First-principles data

compound	symmetry	method	result
Nb2IrCu	Pmm2	PET-OMat-S (machine-learned potential)	cell volume V (4 atoms) 63.16 Å³
zinc-blende SiGe	-	PW91	unit cell volume 176.3 Å³; number of formula units Z 4; volume per atom 22.04 Å³
tetragonal Zr-Au compound ZrAu2	I4/mmm	LAK	volume of the unit cell (6 atoms) 118.8 Å³
cubic BaSrCdMoO6	F-43m	HSE06 hybrid DFT	volume of the unit cell (40 atoms) 564.6 Å³